Calculated properties

compound; system; functional; lowest Γ-point phonon frequency excluding acoustic modes (imaginary reported as negative) [cm-1]
rutile VO2; +1% [110] uniaxial strain; PET-OMat-S (machine-learned potential); 172.0